Calculated properties

Re6OsIr (P-6m2, #187)
functional: r2SCAN
volume of the unit cell (8 atoms): 116.0 Å³

Sc5TiN6 (C2/m)
functional: r2SCANh
volume of the unit cell (Z = 2): 261.8 Å³

Sc6Ru3Pd2 (Immm)
functional: HSE06
volume of the unit cell: 395.7 Å³
number of atoms in the cell: 22

pyrite-type MnTe2 (Pa-3, #205)
functional: RPBE
volume of the unit cell: 338.6 Å³
number of atoms in the cell: 12

Pb3Mg2GeV2O12 (I41/acd, #142)
functional: r2SCAN+U
volume of the unit cell: 2117 Å³
number of atoms in the cell: 160

ScYAl2N4 (P2/m)
functional: PBEsol
volume of the unit cell (Z = 1): 84.33 Å³
volume per atom: 10.54 Å³

M-type LuTaO4 (C2/c, #15)
functional: PBE
remark: doubtful
volume of the unit cell: 292.3 Å³
number of formula units Z: 4

TaCo2Al5 (I4/mmm, #139)
functional: r2SCAN+rVV10
volume of the unit cell: 214.6 Å³
number of atoms in the cell: 16